crystal	space group	system	theory	result
AgAuZn$_{2}$	No. 225	-	DFT-r2SCAN	formation energy -0.16 eV per atom
Bi$_{2}$GeTe$_{4}$	No. 166	temperature: 600, bands: hse06, carriers: holes, doping: 19	AMSET without the carriers' screening of phonons (r2SCAN's bands fitted to HSE06's, with spin-orbit coupling)	relative contribution of polar optical phonons to hole scattering in the pure crystal at 600 K 85 %; intrinsic hole–polar-phonon scattering rate at 600 K 105.8 per ps; hole conductivity σ$_{p}$ from AMSET (10¹⁹ holes/cm³, 600 K) 115 S/cm; Seebeck coefficient calculated with AMSET at 600 K and a hole concentration of 10¹⁹ cm⁻³ 217 μV/K
CaPO$_{3}$F (calcium monofluorophosphate)	No. 186	-	DFT-r2SCAN	mass per unit volume 2.67 g/cm3; energy of cohesion 5.53 eV per atom
SnGeC14	P-4m2	+1% biaxial strain in the (001) plane	DFT-PBE	total (electronic + ionic) dielectric constant 8.0